First-principles data

When LaPt4Ge12 [Im-3, cubic] is calculated with r2SCAN, for the best-conducting or the mean polarisation (remark: above a zero of ε1 at 1.68 eV that is too damped to count), the lowest plasmon energy for the electric field along the most conductive direction or averaged over directions is 17.47 eV.

When filled skutterudite LaFe4As12 [Im-3] (wavelength: 5000, thickness: 10) is calculated with r2SCAN, for the best-conducting or the mean polarisation (remark: above a zero of ε1 at 0.16 eV that is too damped to count), the lowest plasmon energy for the electric field along the most conductive direction or averaged over directions is 18.06 eV.

When Li2PtIn [F-43m, cubic] is calculated with r2SCAN, for the best-conducting or the mean polarisation (remark: above a zero of ε1 at 4.22 eV that is too damped to count), the lowest plasmon energy for the electric field along the most conductive direction or averaged over directions is 7.10 eV.

We ran r2SCAN, for the best-conducting or the mean polarisation on Zr4C3N [R-3m, rhombohedral] (remark: above a zero of ε1 at 1.36 eV that is too damped to count) and found that its lowest plasmon energy for the electric field along the most conductive direction or averaged over directions is 15.97 eV.

When BiSn3Te2 [P-3m1] is calculated with r2SCAN+rVV10, for the best-conducting or the mean polarisation (remark: above a zero of ε1 at 0.24 eV that is too damped to count), the lowest plasmon energy for the electric field along the most conductive direction or averaged over directions is 14.64 eV.

When HfPdCuIn [F-43m, cubic] (wavelength: 555, thickness: 200) is calculated with PBEsol, for the best-conducting or the mean polarisation (remark: above a zero of ε1 at 0.69 eV that is too damped to count), the lowest plasmon energy for the electric field along the most conductive direction or averaged over directions is 12.92 eV.

When InZr2S4 [P2/m, monoclinic] is calculated with r2SCAN, for the best-conducting or the mean polarisation, the lowest plasmon energy for the electric field along the most conductive direction or averaged over directions is 1.14 eV.

We ran r2SCAN, for the best-conducting or the mean polarisation on rock-salt TiN [Fm-3m] and found that its lowest plasmon energy for the electric field along the most conductive direction or averaged over directions is 2.74 eV.

When SrZn3Al2 [P6/mmm, hexagonal] is calculated with r2SCAN, for the best-conducting or the mean polarisation, the lowest plasmon energy for the electric field along the most conductive direction or averaged over directions is 12.58 eV.

We ran r2SCAN, for the best-conducting or the mean polarisation on Zr2Se3 [C2/m, monoclinic] (remark: above a zero of ε1 at 1.97 eV that is too damped to count) and found that its lowest plasmon energy for the electric field along the most conductive direction or averaged over directions is 19.43 eV.

When MgTi4N5 [I4/m, tetragonal] is calculated with r2SCAN, for the best-conducting or the mean polarisation, the lowest plasmon energy for the electric field along the most conductive direction or averaged over directions is 2.26 eV.

We ran r2SCAN, for the best-conducting or the mean polarisation on Mn6AlSi [P4/mmm, tetragonal] (remark: above a zero of ε1 at 0.95 eV that is too damped to count) and found that its lowest plasmon energy for the electric field along the most conductive direction or averaged over directions is 18.21 eV.

When Ag2WMoO6 [Fm-3m] is calculated with r2SCAN, for the best-conducting or the mean polarisation, the lowest plasmon energy for the electric field along the most conductive direction or averaged over directions is 1.98 eV.

When Hf2NbTc3 [P4/mmm, tetragonal] is calculated with r2SCAN, for the best-conducting or the mean polarisation (remark: above a zero of ε1 at 1.54 eV that is too damped to count), the lowest plasmon energy for the electric field along the most conductive direction or averaged over directions is 11.99 eV.

We ran r2SCAN, for the best-conducting or the mean polarisation on LaCu3Al2 [Cmmm, orthorhombic] (remark: above a zero of ε1 at 1.67 eV that is too damped to count) and found that its lowest plasmon energy for the electric field along the most conductive direction or averaged over directions is 13.94 eV.